According to PET-MAD-S 1.6 (machine-learned potential), MgZnSe2 in P6_3mc has a conventional cell volume of 196.2 Å³ and a number of formula units Z of 2.